Simulation summary

PET-OMAD-S (machine-learned potential) gives Na2Ta2SeS3 (P3m1) a cell volume V of 144.0 Å³ and a number of atoms in the cell of 8.
PBEsol predicts that MnS2 (Pnma) has a cell volume V of 187.4 Å³ and a number of formula units Z of 4.
SevenNet-0 (machine-learned potential) gives ordered Sn0.5Ge0.25Si0.25O2 (C2, monoclinic) a conventional cell volume of 423.6 Å³ and a number of atoms in the cell of 24.
PBE gives Mn2(OH)3Br (R-3m, rhombohedral) a unit-cell volume (hexagonal axes, Z = 6) of 702.5 Å³.
r2SCAN predicts that orthorhombic LuFeO3 (Pnma) has a unit cell volume (Z = 4) of 217.8 Å³ and a volume per atom of 10.89 Å³.
r2SCAN predicts that Y2Rh5Sb2 (P4/mmm) has a volume of the conventional unit cell (Z = 1) of 171.3 Å³.
r2SCAN predicts that Sr5GdMg6O11N (P-1) has a volume of the conventional unit cell of 633.1 Å³ and a number of atoms in the cell of 48.
PBE predicts that Ta2NiP2 (P63/mmc) has a unit-cell volume (10 atoms) of 145.6 Å³ and a volume per atom of 14.56 Å³.
rev-vdW-DF2 gives LaBiOS2 (P21/m) a volume of the unit cell (Z = 2) of 229.0 Å³.
r2SCAN gives Pd8SnP2 (C2/m, monoclinic) a conventional cell volume (22 atoms) of 337.0 Å³.
r2SCAN predicts that ZrPtPb (F-43m) has a unit cell volume of 270.1 Å³ and a number of formula units Z of 4.
r2SCAN predicts that LaRhAl4Si2 (P4/mmm) has a cell volume V (Z = 1) of 145.1 Å³.
TM gives Ag6BiSbO8 (R3, rhombohedral) a conventional cell volume (hexagonal axes) of 680.8 Å³ and a number of atoms in the cell of 48.
HSE06+D3 gives orthorhombic samarium aluminate a cell volume of 202.6 Å³ and a number of atoms in the cell of 20.
PBE gives Ca2MnTaO6 (P21/c, monoclinic) a cell volume (20 atoms) of 237.6 Å³.
r2SCAN predicts that K2TaSbO6 (Fm-3m, cubic) has a volume of the conventional unit cell of 502.0 Å³ and a number of atoms in the cell of 40.
HISS+SOC predicts that rocksalt yttrium monocarbide has a unit cell volume of 130.8 Å³ and a number of atoms in the cell of 8.
r2SCAN predicts that Ti2NbSi2 (P4/mbm, tetragonal) has a unit cell volume of 153.4 Å³ and a number of atoms in the cell of 10.
r2SCAN gives Hf3CO (R3m, rhombohedral) a unit-cell volume (hexagonal axes, Z = 3) of 214.3 Å³.
SevenNet-0 (machine-learned potential) gives BaCa2Ga4 (Immm, orthorhombic) a volume of the conventional unit cell (Z = 2) of 392.3 Å³ and a volume per atom of 28.02 Å³.
r2SCAN+rVV10 predicts that BBO (R-3c, rhombohedral) has a unit-cell volume (hexagonal axes) of 1745 Å³ and a number of formula units Z of 18.
HSE12s+SOC predicts that Mo2Ru3Al (P4/mmm, tetragonal) has a unit cell volume of 82.91 Å³, a number of atoms in the cell of 6 and a volume per atom of 13.82 Å³.
r2SCAN gives MgTi5Al4 (P4/m, tetragonal) a volume of the conventional unit cell (Z = 1) of 168.1 Å³ and a volume per atom of 16.81 Å³.
r2SCAN+rVV10 gives MgPt2Si2 (C2/m, monoclinic) a conventional cell volume (Z = 2) of 163.5 Å³.
r2SCAN gives CuTaO3 (C2/m, monoclinic) a unit cell volume (Z = 8) of 549.6 Å³ and a volume per atom of 13.74 Å³.
r2SCAN gives MnPdGe (P4/nmm, tetragonal) a unit-cell volume (6 atoms) of 94.14 Å³.
r2SCAN predicts that Li2Na2STe (P4mm) has a unit-cell volume of 137.1 Å³, a number of atoms in the cell of 6 and a volume per atom of 22.85 Å³.
LDA gives La2NiSi (R3m, rhombohedral) a conventional cell volume (hexagonal axes, Z = 3) of 263.2 Å³ and a volume per atom of 21.94 Å³.
EAM (force field) predicts that AgCuAl (C2/m, monoclinic) (remark: doubtful: it relaxed to a cell whose proportions differ from the given one's by over 8%) has a cell volume V of 184.4 Å³ and a number of atoms in the cell of 12.
r2SCAN predicts that MgAlGaTe4 (C2, monoclinic) has a unit cell volume (14 atoms) of 459.5 Å³.
PET-OMat-S (machine-learned potential) gives BaAg3In (I4mm, tetragonal) a cell volume V (Z = 2) of 270.6 Å³.
r2SCAN predicts that HfVGe (I4/mmm, tetragonal) has a unit cell volume of 199.4 Å³ and a number of formula units Z of 4.